Simulation summary

Task: estimate the PET-MAD-S 1.6 (machine-learned potential) result for HfWO₅ in Pc, monoclinic.
Answer: unit cell volume (Z = 2) 191.4 Å³ and volume per atom 13.67 Å³

Q: What does PBEsol give for Ta₂NbN₃ in P-62m, hexagonal?
A: The unit cell volume is 135.0 Å³ and the number of formula units Z is 2.